First-principles data

crystal & symmetry & system & functional & remark & result \\
\hline
tetragonal VZnMg$_6$O$_8$ & No. 123 & - & r2SCAN + spin-orbit coupling & - & orbital moment per V atom (M ∥ c) -0.022 μ_B; V orbital moment for magnetization along the a axis -0.023 μ_B \\
orthorhombic W$_3$Zr$_2$Si$_4$ & No. 62 & (010) slab & DFT (r2SCAN) & - & surface formation energy 2.0 J/m2 \\
Ti6Co2Ir & Immm & - & DFT (r2SCAN) & - & ρλ product along the least favorable axis 27.4 ×10⁻¹⁶ Ω m² \\
tetragonal YTOS & No. 139 & - & DFT (r2SCAN) & - & avg. Bader charge (Y) 2.13 e; avg. Bader charge (Ti) 2.33 e; avg. Bader charge (O) -1.25 e; avg. Bader charge (S) -1.33 e \\
tetragonal Cu$_2$Sr$_5$O$_8$ & No. 139 & (312) slab & r2SCAN+U & - & surface formation energy 1.0 J/m2 \\
trigonal ZnLiCsTe$_2$ & No. 156 & - & hybrid DFT (HSE06) & - & calculated smallest direct gap 1.622 eV \\
orthorhombic PtRhCoHf & No. 47 & - & DFT (r2SCAN) & - & 5d-projected local density of states at the Fermi level per eV per hafnium atom 0.21; 3d-projected local density of states at the Fermi level per eV per cobalt atom 0.67; 4d-projected local density of states at the Fermi level per eV per rhodium atom 0.25; 5d-projected local density of states at the Fermi level per eV per platinum atom 0.12 \\
trigonal NbSSe & No. 156 & - & r2SCAN+D3(BJ) & - & lowest zone-centre optic mode frequency (negative when imaginary) 13.25 1/cm \\
tetragonal SnNiZr$_4$ & No. 97 & on the lattice of Zr4NiGe & DFT (r2SCAN) & - & 300 K lattice-scattering resistivity in the basal plane 123.9 uOhm cm; c-axis electron-phonon resistivity at 300 K 77.07 uOhm cm; total EPC strength λ 0.683; electron mean free path λ (300 K) 1.939 nm \\
orthorhombic BiSr$_3$As & No. 59 & - & r2SCAN+rVV10 and r2SCAN & - & band center of the strongest IR absorption 138 1/cm; I$_{IR}$ of the strongest band 309 km/mol; total IR intensity 1044 km/mol; highest polar LO phonon frequency 184 1/cm \\
monoclinic Ga$_2$SbB$_2$P$_5$ & No. 8 & on the lattice of Ga2AlB2P5 & MACE-MPA-0 (machine-learned potential) & - & lowest zone-centre optic mode frequency (negative when imaginary) 41.24 1/cm \\
orthorhombic W$_3$TiN$_4$ & No. 44 & (100) slab, 7.1 Å film & HSE12s & doubtful: it includes the strain energy of another functional's geometry & surface formation energy 2.6 J/m2 \\
MgCdZn4O6 & Pmm2 & - & DFT-PBEsol & without LO-TO splitting & highest-frequency Γ mode without LO–TO splitting 589 1/cm \\
triclinic Cr$_3$Se$_4$ & No. 2 & -1.5% biaxial strain in the (001) plane & PBEsol+DMFT & - & max. long-lived d moment (PM state) 3.332 μ_B; max. instantaneous d moment 3.567 μ_B \\
BaZnSiS4 & Fdd2 & - & r2SCAN+rVV10 & - & n(Ba 5p) per atom summed over filled states 6.0; centroid of the occupied Ba 5p PDOS (E$_{VBM}$ = 0) -11.51 eV; n(Zn 3d) per atom summed over filled states 10; centroid of the occupied Zn 3d PDOS (E$_{VBM}$ = 0) -5.75 eV; n(Si 3p) per atom summed over filled states 2.2; n(S 3p) per atom summed over filled states 5.0 \\
C2H4F2O6Pb2S2 & C2/c & - & r2SCAN+rVV10 & - & 44 component of the elastic stiffness tensor in Voigt notation 14.7 GPa; 55 component of the elastic stiffness tensor in Voigt notation 17.0 GPa; 66 component of the elastic stiffness tensor in Voigt notation 24.8 GPa; 15 component of the elastic stiffness tensor in Voigt notation 6.0 GPa; 25 component of the elastic stiffness tensor in Voigt notation 5.6 GPa; 35 component of the elastic stiffness tensor in Voigt notation 4.7 GPa \\
CeHf3O8 & P-1 & holes & r2SCAN + spin-orbit coupling & - & 300 K Seebeck coefficient when doped to 1e+18 carriers per cubic centimeter 719 μV K⁻¹; 300 K Seebeck coefficient when doped to 1e+19 carriers per cubic centimeter 521 μV K⁻¹; 300 K Seebeck coefficient when doped to 1e+20 carriers per cubic centimeter 324 μV K⁻¹; 300 K Seebeck coefficient when doped to 1e+21 carriers per cubic centimeter 135 μV K⁻¹ \\
tetragonal Mn$_3$Ta$_3$C & No. 109 & - & DFT (r2SCAN) & - & total spin magnetic moment with spin-orbit coupling 2.27 μB per formula unit \\
amorphous Nb$_{28.57}$O$_{71.43}$ & - & C$_\text{O}$ defect, mean over sites & hybrid DFT (HSE06) & this method failed its lab check; a learned potential made the glass & (0/2-) CTL above the VBM 3.78 eV; (0/2-) CTL below the CBM 0.54 eV; (+/2-) CTL above the VBM 3.54 eV; (+/2-) CTL below the CBM 0.78 eV \\
TaVMo2Mn2Ge2 & P-4m2 & 1 + 1 superlattice & DFT-PBEsol & - & density 10.21 g cm⁻³; mean nearest-neighbour distance 2.601 Å; lattice parameter a 4.272 Å; length of lattice vector c 6.055 Å; mean V–neighbor distance (8 nearest neighbors) 2.590 Å; mean Ta–neighbor distance (8 nearest neighbors) 2.646 Å \\
YbCd2P2 & P-3m1 & - & DFT-PBEsol & - & bulk modulus B$_0$ 68 GPa \\
monoclinic TaBiBa$_2$O$_6$ & No. 12 & - & AMSET (on r2SCAN's bands) & - & electron drift mobility in the PV cell 63.7 cm²/(V s); hole drift mobility in the PV cell 79.0 cm²/(V s) \\
Fe(NH3)2C2O4 & C2/c & - & r2SCAN+U+rVV10 and HSE06 & - & high-frequency relative permittivity 2.38; ionic dielectric constant 1.65; refraction index 1.54; optical birefringence 0.106; optical reflectivity at photon energies below E$_g$ 0.046; electronic polarizability volume 11.6 Å³ per formula unit \\
orthorhombic CrCaSrF$_7$ & No. 62 & - & r2SCAN+U & - & hull distance 1 meV atom⁻¹; density 3.64 g cm⁻³ \\